With r2SCAN, we obtain for CuNiIO6 (P4_2nm, no. 102) a total spin moment per formula unit of 0.00 μB.

With GAM, we obtain for Fe5AgPt3Ni (Pmm2) (remark: another spin order may be lower) a total spin moment per formula unit of 17.09 μB.

With r2SCAN+rVV10, we obtain for NaYbSe2 (P6_3/mmc, no. 194) a total spin moment per formula unit of 0.00 μB.

Calculations on K3V2MoO8 (P-3m1, no. 164) with r2SCAN+U yield a total spin moment per formula unit of 0.00 μB.

Calculations on ScCrIr2Sb2 (Pmn2_1, no. 31) with r2SCAN yield a total spin moment per formula unit of 0.00 μB.

Calculations on Hf5Co4Ni (P4/mmm) with PBEsol yield a total spin moment per formula unit of 0.00 μB.

With rVV10, we obtain for VPt4Se8Te2 (P3m1, no. 156) (remark: another spin order may be lower) a total spin moment per formula unit of 1.43 μB.

Calculations on Na3Cr4O8 (Pmmn, no. 59) with PBE+U (remark: another spin order may be lower) yield a total spin moment per formula unit of 10.99 μB.

Calculations on NdRh2Ge2 (I4/mmm, no. 139) with PBEsol+SOC (remark: other calculations of this phase find no net moment) yield a total spin moment per formula unit of 3.46 μB.

With r2SCAN, we obtain for KLa2Cu2As3 (R-3m, no. 166) a total spin moment per formula unit of 0.00 μB.

Calculations on Cs2CrO3 (Cmcm, no. 63) with r2SCAN+U yield a total spin moment per formula unit of 0.00 μB.

With HSEsol, we obtain for NH4Cu2Mg2Br7 (Pc, no. 7) a total spin moment per formula unit of 0.00 μB.

With PBEsol, we obtain for sodium oxalate (I4_1/amd, no. 141) a total spin moment per formula unit of 0.00 μB.

Calculations on Tl2MnTe2 (R-3m, no. 166) with HSE06+D3 (remark: the magnetic order is undecided) yield a total spin moment per formula unit of 0.00 μB.

Calculations on rock-salt tin telluride (Fm-3m, no. 225) with r2SCAN+rVV10 yield a total spin moment per formula unit of 0.00 μB.

With r2SCAN+rVV10, we obtain for Cs2BaS2 (R-3m, no. 166) a total spin moment per formula unit of 0.00 μB.

With r2SCAN+rVV10, we obtain for ScSbF6 (P1, no. 1) a total spin moment per formula unit of 0.00 μB.

With r2SCAN+rVV10, we obtain for K3ReCl7 (Cm, no. 8) a total spin moment per formula unit of 0.00 μB.

With OFR2, we obtain for iron digermanide (I4/mcm, no. 140) a total spin moment per formula unit of 0.00 μB.

Calculations on Sc12AlSe16 (I-43m) with r2SCAN yield a total spin moment per formula unit of 0.00 μB.

Calculations on Zr3PtNi2Ga3 (P-62c, no. 190) with PBE yield a total spin moment per formula unit of 0.00 μB.

With r2SCAN, we obtain for CaPtIr2O6 (Cmmm, no. 65) (remark: the magnetic order is undecided) a total spin moment per formula unit of 1.16 μB.

With r2SCAN, we obtain for Tm6In2B (Fm-3m, no. 225) (remark: 4f moments left out) a total spin moment per formula unit of 0.00 μB.

Calculations on TiNb6C (I4/mmm, no. 139) with r2SCAN+rVV10 yield a total spin moment per formula unit of 0.00 μB.